First-principles data

[DFT-r2SCAN] Rh2PtSb (Immm): interband ε2 (3 eV) = 12, interband ε2 (5 eV) = 8.0
[DFT-r2SCAN] SnGa2Y2 (P4/mbm): interband ε2 (3 eV) = 15, interband ε2 (5 eV) = 7.3
[DFT-r2SCAN] Al5Ru6W (Cmmm): interband ε2 (3 eV) = 21, interband ε2 (5 eV) = 9.2
[DFT-r2SCAN] Y4Ge3Si (Pmm2): interband ε2 (0.5 eV) = 8.9, interband ε2 (0.75 eV) = 20, interband ε2 (1 eV) = 23, interband ε2 (1.25 eV) = 15, interband ε2 (1.5 eV) = 13, interband ε2 (2 eV) = 12
[DFT-r2SCAN] Al4RhCa (Pmma): interband ε2 (0.5 eV) = 27, interband ε2 (0.75 eV) = 14, interband ε2 (1 eV) = 9.4, interband ε2 (1.25 eV) = 8.5, interband ε2 (1.5 eV) = 15, interband ε2 (2 eV) = 33
[DFT-r2SCAN] C15 Ni2Pu: interband ε2 (3 eV) = 21, interband ε2 (5 eV) = 9.2
[DFT-r2SCAN] Ti7SiN8 (Fm-3m): interband ε2 (0.5 eV) = 52, interband ε2 (0.75 eV) = 40, interband ε2 (1 eV) = 25, interband ε2 (1.25 eV) = 20, interband ε2 (1.5 eV) = 11, interband ε2 (2 eV) = 6.0
[DFT-r2SCAN] Al6NiBa (P4/mmm): interband ε2 (0.5 eV) = 48, interband ε2 (0.75 eV) = 40, interband ε2 (1 eV) = 27, interband ε2 (1.25 eV) = 22, interband ε2 (1.5 eV) = 19, interband ε2 (2 eV) = 19
[DFT-r2SCAN] Y2NiSb (Amm2): interband ε2 (0.5 eV) = 25, interband ε2 (0.75 eV) = 22, interband ε2 (1 eV) = 17, interband ε2 (1.25 eV) = 17, interband ε2 (1.5 eV) = 19, interband ε2 (2 eV) = 17
[DFT-r2SCAN] PtPdRhSb (P4/nmm): interband ε2 (0.5 eV) = 50, interband ε2 (0.75 eV) = 39, interband ε2 (1 eV) = 31, interband ε2 (1.25 eV) = 28, interband ε2 (1.5 eV) = 27, interband ε2 (2 eV) = 19
[DFT-r2SCAN] Pt5Ru3 (P4/mmm): interband ε2 (3 eV) = 16, interband ε2 (5 eV) = 5.3
[DFT-r2SCAN] Au (Im-3m): interband ε2 (3 eV) = 5.4, interband ε2 (5 eV) = 4.3
[DFT-r2SCAN] Pd2Pt4Ag (C2/m): interband ε2 (0.5 eV) = 225, interband ε2 (0.75 eV) = 109, interband ε2 (1 eV) = 62, interband ε2 (1.25 eV) = 45, interband ε2 (1.5 eV) = 34, interband ε2 (2 eV) = 20
[DFT-r2SCAN] MoTiP (P-62m): interband ε2 (0.5 eV) = 35, interband ε2 (0.75 eV) = 30, interband ε2 (1 eV) = 21, interband ε2 (1.25 eV) = 27, interband ε2 (1.5 eV) = 26, interband ε2 (2 eV) = 40
[DFT-r2SCAN] Zr4AlPN2 (P-6m2): interband ε2 (3 eV) = 14, interband ε2 (5 eV) = 7.0
[DFT-r2SCAN] Y2CuAs2 (P63/mmc): interband ε2 (0.5 eV) = 2.1, interband ε2 (0.75 eV) = 1.8, interband ε2 (1 eV) = 3.3, interband ε2 (1.25 eV) = 8.5, interband ε2 (1.5 eV) = 17, interband ε2 (2 eV) = 17
[DFT-r2SCAN] Cu5RhMg6 (Cmmm): interband ε2 (0.5 eV) = 92, interband ε2 (0.75 eV) = 50, interband ε2 (1 eV) = 22, interband ε2 (1.25 eV) = 13, interband ε2 (1.5 eV) = 11, interband ε2 (2 eV) = 14
[DFT-r2SCAN] Al4Nb5 (P6_3/mcm): interband ε2 (3 eV) = 16, interband ε2 (5 eV) = 9.1
[DFT-r2SCAN] CuTa3 (Cmmm): interband ε2 (3 eV) = 13, interband ε2 (5 eV) = 13
[DFT-r2SCAN] Pd4Sr3Si4 (Immm): interband ε2 (0.5 eV) = 59, interband ε2 (0.75 eV) = 39, interband ε2 (1 eV) = 29, interband ε2 (1.25 eV) = 27, interband ε2 (1.5 eV) = 16, interband ε2 (2 eV) = 8.7
[DFT-r2SCAN] Al3ZnLa12 (P4/mmm): interband ε2 (0.5 eV) = 65, interband ε2 (0.75 eV) = 42, interband ε2 (1 eV) = 47, interband ε2 (1.25 eV) = 42, interband ε2 (1.5 eV) = 34, interband ε2 (2 eV) = 28
[DFT-r2SCAN] AlGa5Ti4 (P4/m): interband ε2 (0.5 eV) = 48, interband ε2 (0.75 eV) = 33, interband ε2 (1 eV) = 31, interband ε2 (1.25 eV) = 28, interband ε2 (1.5 eV) = 23, interband ε2 (2 eV) = 20
[DFT-r2SCAN] Cu2IrMg4 (R-3m): interband ε2 (3 eV) = 7.2, interband ε2 (5 eV) = 4.0
[DFT-r2SCAN] K2TlC2O6 (C2/m): interband ε2 (0.5 eV) = 0.00, interband ε2 (0.75 eV) = 0.01, interband ε2 (1 eV) = 0.20, interband ε2 (1.25 eV) = 0.41, interband ε2 (1.5 eV) = 0.46, interband ε2 (2 eV) = 0.02
[DFT-r2SCAN] YB2C (P42/mbc): interband ε2 (0.5 eV) = 99, interband ε2 (0.75 eV) = 27, interband ε2 (1 eV) = 20, interband ε2 (1.25 eV) = 15, interband ε2 (1.5 eV) = 12, interband ε2 (2 eV) = 7.0
[DFT-r2SCAN] Au6MgLi5 (P2/m): interband ε2 (3 eV) = 4.5, interband ε2 (5 eV) = 2.9
[DFT-r2SCAN] Zr2S3 (R-3): interband ε2 (3 eV) = 5.8, interband ε2 (5 eV) = 6.4
[DFT-r2SCAN] Al5Y4La (P4/mmm): interband ε2 (3 eV) = 15, interband ε2 (5 eV) = 4.0
[DFT-r2SCAN] Nb4ScC4 (I4/m): interband ε2 (3 eV) = 11, interband ε2 (5 eV) = 9.5
[r2SCAN+rVV10] La8As4PS3 (R-3m): interband ε2 (3 eV) = 6.0, interband ε2 (5 eV) = 7.3
[r2SCAN+rVV10] Y2Se (Cmcm): interband ε2 (0.5 eV) = 22, interband ε2 (0.75 eV) = 15, interband ε2 (1 eV) = 15, interband ε2 (1.25 eV) = 11, interband ε2 (1.5 eV) = 12, interband ε2 (2 eV) = 10
[DFT-r2SCAN] CuAu2ZnAl (P21/m): interband ε2 (3 eV) = 9.6, interband ε2 (5 eV) = 5.0